Computed values

scandium trichloride (R-3), holes in the valence band by r2SCAN+SOC → S (300 K, doping 1e+18 cm⁻³) 628 μV K⁻¹, S (300 K, doping 1e+19 cm⁻³) 430 μV K⁻¹, S (300 K, doping 1e+20 cm⁻³) 235 μV K⁻¹, S (300 K, doping 1e+21 cm⁻³) 75 μV K⁻¹
ordered BeTe0.5Se0.5 (P-4m2), holes in the valence band by r2SCAN+SOC → S (300 K, doping 1e+18 cm⁻³) 372 μV K⁻¹, S (300 K, doping 1e+19 cm⁻³) 193 μV K⁻¹, S (300 K, doping 1e+20 cm⁻³) 93 μV K⁻¹, S (300 K, doping 1e+21 cm⁻³) 34 μV K⁻¹
Br1 O1 Rb3 (Pm-3m), electron transport by r2SCAN+SOC (remark: The undoped crystal's own electrons and holes change the coefficient by 10 μV/K or more up to 10¹⁸ per cm³ at 900 K, and the second set's often at heavier doping and lower temperature too. Those values hang on the gap, and on giving electrons and holes the same relaxation time. r2SCAN usually makes a gap too narrow. HSE06 gives these bands a gap of 1.61 eV) → S (300 K, doping 1e+18 cm⁻³) -365 μV K⁻¹, S (300 K, doping 1e+19 cm⁻³) -178 μV K⁻¹, S (300 K, doping 1e+20 cm⁻³) -53 μV K⁻¹
B2 Bi1 O6 Sc1 (R-3), electron transport by HSE06+SOC → S (300 K, doping 1e+18 cm⁻³) -653 μV K⁻¹, S (300 K, doping 1e+19 cm⁻³) -455 μV K⁻¹, S (300 K, doping 1e+20 cm⁻³) -262 μV K⁻¹, S (300 K, doping 1e+21 cm⁻³) -102 μV K⁻¹
In1 Sb1 Te3 (P2_1/m), holes in the valence band by HSE06+SOC → S (300 K, doping 1e+18 cm⁻³) -6 μV K⁻¹, S (300 K, doping 1e+19 cm⁻³) 0 μV K⁻¹, S (300 K, doping 1e+20 cm⁻³) 42 μV K⁻¹, S (300 K, doping 1e+21 cm⁻³) 43 μV K⁻¹
Al4 Ba3 O9 (P-1), holes in the valence band by r2SCAN+SOC (remark: The holes are so heavy that they may hop rather than move in bands, which the calculation assumes) → S (300 K, doping 1e+18 cm⁻³) 714 μV K⁻¹, S (300 K, doping 1e+19 cm⁻³) 516 μV K⁻¹, S (300 K, doping 1e+20 cm⁻³) 317 μV K⁻¹, S (300 K, doping 1e+21 cm⁻³) 115 μV K⁻¹
pre-perovskite PbTiO3 (I4/m), holes by r2SCAN+SOC → S (300 K, doping 1e+18 cm⁻³) 534 μV K⁻¹, S (300 K, doping 1e+19 cm⁻³) 338 μV K⁻¹, S (300 K, doping 1e+20 cm⁻³) 167 μV K⁻¹, S (300 K, doping 1e+21 cm⁻³) 104 μV K⁻¹
N3 Sr2 Ta1 (C2/c), holes in the valence band by HSE06+SOC → S (300 K, doping 1e+18 cm⁻³) 664 μV K⁻¹, S (300 K, doping 1e+19 cm⁻³) 466 μV K⁻¹, S (300 K, doping 1e+20 cm⁻³) 275 μV K⁻¹, S (300 K, doping 1e+21 cm⁻³) 104 μV K⁻¹
Sr3CaTe4 (Cmmm), electrons by HSE06+SOC → S (300 K, doping 1e+18 cm⁻³) -478 μV K⁻¹, S (300 K, doping 1e+19 cm⁻³) -283 μV K⁻¹, S (300 K, doping 1e+20 cm⁻³) -112 μV K⁻¹, S (300 K, doping 1e+21 cm⁻³) -28 μV K⁻¹
Bi4 Ge1 S1 Te6 (P-3m1), electron transport by r2SCAN+SOC (remark: The undoped crystal's own electrons and holes change the coefficient by 10 μV/K or more up to 10¹⁹ per cm³ at 300 K, up to 10¹⁹ at 600 K and up to 10²⁰ at 900 K, and the second set's often at heavier doping and lower temperature too. Those values hang on the gap, and on giving electrons and holes the same relaxation time. r2SCAN can close a real gap. HSE06 gives these bands a gap of 0.06 eV) → S (300 K, doping 1e+18 cm⁻³) -46 μV K⁻¹, S (300 K, doping 1e+19 cm⁻³) -134 μV K⁻¹, S (300 K, doping 1e+20 cm⁻³) -47 μV K⁻¹
NaCl-type erbium monoantimonide, holes in the valence band by HSE06 → S (300 K, doping 1e+18 cm⁻³) -5 μV K⁻¹, S (300 K, doping 1e+19 cm⁻³) -5 μV K⁻¹, S (300 K, doping 1e+20 cm⁻³) -4 μV K⁻¹, S (300 K, doping 1e+21 cm⁻³) 4 μV K⁻¹
akimotoite (magnesium metasilicate) (R-3), holes in the valence band by r2SCAN+SOC → S (300 K, doping 1e+18 cm⁻³) 798 μV K⁻¹, S (300 K, doping 1e+19 cm⁻³) 600 μV K⁻¹, S (300 K, doping 1e+20 cm⁻³) 402 μV K⁻¹, S (300 K, doping 1e+21 cm⁻³) 212 μV K⁻¹
Ca2RuH6 (Fm-3m), holes by HSE06+SOC (remark: The holes are so heavy that they may hop rather than move in bands, which the calculation assumes) → S (300 K, doping 1e+18 cm⁻³) 851 μV K⁻¹, S (300 K, doping 1e+19 cm⁻³) 653 μV K⁻¹, S (300 K, doping 1e+20 cm⁻³) 454 μV K⁻¹, S (300 K, doping 1e+21 cm⁻³) 253 μV K⁻¹
O5 Te1 Zr1 (C2/c), electron transport by HSE06+SOC → S (300 K, doping 1e+18 cm⁻³) -424 μV K⁻¹, S (300 K, doping 1e+19 cm⁻³) -231 μV K⁻¹, S (300 K, doping 1e+20 cm⁻³) -79 μV K⁻¹
Ba3 O6 Y2 (I4/mmm), electron transport by r2SCAN+SOC → S (300 K, doping 1e+18 cm⁻³) -557 μV K⁻¹, S (300 K, doping 1e+19 cm⁻³) -359 μV K⁻¹, S (300 K, doping 1e+20 cm⁻³) -162 μV K⁻¹, S (300 K, doping 1e+21 cm⁻³) -24 μV K⁻¹
Ge1 Li2 S4 Zn1 (Pc), electron transport by HSE06+SOC → S (300 K, doping 1e+18 cm⁻³) -631 μV K⁻¹, S (300 K, doping 1e+19 cm⁻³) -433 μV K⁻¹, S (300 K, doping 1e+20 cm⁻³) -242 μV K⁻¹, S (300 K, doping 1e+21 cm⁻³) -70 μV K⁻¹
Bi4Se5S (C2/m), electrons by HSE06+SOC → S (300 K, doping 1e+18 cm⁻³) -94 μV K⁻¹, S (300 K, doping 1e+19 cm⁻³) -129 μV K⁻¹, S (300 K, doping 1e+20 cm⁻³) -72 μV K⁻¹
O6 Sc1 Y3 (R-3), electron transport by HSE06+SOC → S (300 K, doping 1e+18 cm⁻³) -406 μV K⁻¹, S (300 K, doping 1e+19 cm⁻³) -215 μV K⁻¹, S (300 K, doping 1e+20 cm⁻³) -79 μV K⁻¹, S (300 K, doping 1e+21 cm⁻³) -46 μV K⁻¹
H4 K2 Pd1 (I4/mmm), electron transport by r2SCAN+SOC → S (300 K, doping 1e+18 cm⁻³) -498 μV K⁻¹, S (300 K, doping 1e+19 cm⁻³) -302 μV K⁻¹, S (300 K, doping 1e+20 cm⁻³) -137 μV K⁻¹, S (300 K, doping 1e+21 cm⁻³) -53 μV K⁻¹
ordered CdSe0.5S0.5 (I-42d), electron transport by HSE06+SOC → S (300 K, doping 1e+18 cm⁻³) -245 μV K⁻¹, S (300 K, doping 1e+19 cm⁻³) -89 μV K⁻¹, S (300 K, doping 1e+20 cm⁻³) -24 μV K⁻¹
O8 Sr1 V2 Zr1 (P-3m1), holes in the valence band by r2SCAN+SOC → S (300 K, doping 1e+18 cm⁻³) 634 μV K⁻¹, S (300 K, doping 1e+19 cm⁻³) 436 μV K⁻¹, S (300 K, doping 1e+20 cm⁻³) 238 μV K⁻¹, S (300 K, doping 1e+21 cm⁻³) 79 μV K⁻¹
Ba2 Bi1 In1 O6 (Fm-3m), electron transport by r2SCAN+SOC (remark: The undoped crystal's own electrons and holes change the coefficient by 10 μV/K or more up to 10¹⁸ per cm³ at 300 K, up to 10¹⁹ at 600 K and up to 10¹⁹ at 900 K, and the second set's often at heavier doping and lower temperature too. Those values hang on the gap, and on giving electrons and holes the same relaxation time. r2SCAN usually makes a gap too narrow. HSE06 gives these bands a gap of 0.89 eV) → S (300 K, doping 1e+18 cm⁻³) -132 μV K⁻¹, S (300 K, doping 1e+19 cm⁻³) -75 μV K⁻¹, S (300 K, doping 1e+20 cm⁻³) -23 μV K⁻¹